DFT results

Crystal	Symmetry	System	Theory	Sommerfeld coefficient γ [mJ/(mol K²)]
LaRuC2	Amm2	-	PBEsol+DMFT	4.864
MgNi3S4	P-43m	+4.5% shear strain between [001] and [110]	PBEsol+DMFT	22.280
PdNi6	R-3m	(11-20) surface, 3.8 Å thin film	PBEsol+DMFT	286.65
A15 Ti3Pt	-	pressurized to 4.5 GPa	PBEsol+DMFT	14.888
A15 Mo3Pt	Pm-3n	-	PBEsol+DMFT	10.684
HfV5	Cmmm	-	PBEsol+DMFT	37.308
TiIr2In	P4/mmm	(1 1 0) surface, 4.2 Å thin film	PBEsol+DMFT	6.160
PtPdTe4	P2_1/c	-	PBEsol+DMFT	4.158